Computed values

r2SCAN+U and HSE06 gives LaFeIrO6 (P312) a maximum longitudinal piezoelectric stress coefficient of 0.07 C/m², a max. longitudinal piezo coefficient d of 1.7 pC/N, a highest piezoelectric d constant for shear deformation of 12.0 pC/N, an unsigned hydrostatic piezo coefficient dh of 0.0 pC/N, a longitudinal piezoelectric g constant maximised over direction of 5.4 mV m/N and a square of the maximum thickness-mode electromechanical coupling factor of 0.0 %.